Compound	Symmetry	Method	Result
Cs3Cr3Bi7As2	Cm	DFT (r2SCAN)	volume of the conventional unit cell 1107 Å³; number of atoms in the cell 30
InSc3YN5	I4mm, tetragonal	MACE-MPA-0 (machine-learned potential)	volume of the conventional unit cell (Z = 2) 251.1 Å³
Sc5O7	C2/m	DFT (r2SCAN)	volume of the conventional unit cell (Z = 2) 262.3 Å³; volume per atom 10.93 Å³
TlBaO6I	P312, trigonal	PBEsol+D3	volume of the conventional unit cell 152.0 Å³; number of atoms in the cell 9
Cs3Sb	P63/mmc, hexagonal	DFT (r2SCAN)	volume of the conventional unit cell 450.2 Å³; number of atoms in the cell 8
Al5ScY4	P4/mmm, tetragonal	DFT (r2SCAN)	volume of the conventional unit cell (10 atoms) 225.1 Å³
ZrTe	P63mc	DFT (PBEsol)	volume of the conventional unit cell (Z = 2) 108.4 Å³
monoclinic Y2O3	C2/m	r2SCAN+rVV10	volume of the conventional unit cell 408.9 Å³; number of formula units Z 6; volume per atom 13.63 Å³
Ga2AlLa3Ba3Si3	C2, monoclinic	DFT (PBEsol)	volume of the conventional unit cell 689.5 Å³; number of formula units Z 2; volume per atom 28.73 Å³
CuAl2-type NiTa2	-	EAM (force field)	volume of the conventional unit cell (Z = 4) 185.1 Å³; volume per atom 15.43 Å³
wurtzite GaN	-	DFT (r2SCAN)	volume of the conventional unit cell 45.44 Å³; number of formula units Z 2
SbB4N5	I-4, tetragonal	GFN1-xTB (tight binding)	volume of the conventional unit cell (20 atoms) 147.5 Å³; volume per atom 7.377 Å³
TiWN2	I41/amd	MS1	volume of the conventional unit cell (Z = 4) 157.1 Å³
MgP2SnS6	C2, monoclinic	rev-vdW-DF2	volume of the conventional unit cell (20 atoms) 454.9 Å³
CuAuTiHf	P4mm, tetragonal	DFT-LDA	volume of the conventional unit cell 63.57 Å³; number of formula units Z 1
CuPtCaGe2	I-4m2, tetragonal	SevenNet-0 (machine-learned potential)	volume of the conventional unit cell 185.2 Å³; number of atoms in the cell 10